Calculated properties

| Crystal | Space group | Case | Functional | Remark | Magnetic moment [μB/atom] |
|---|---|---|---|---|---|
| Sr13Mn8O30 | P-1 | - | r2SCAN+U | - | 0.00 |
| monoclinic C14H24CoN2O15As4 | C2/c, No. 15 | cell parameters taken from C14H24CoN2O15P4 | SCAN0 | doubtful: the run may have ended in a false, metastable or unconverged electronic or spin state | 0.02 |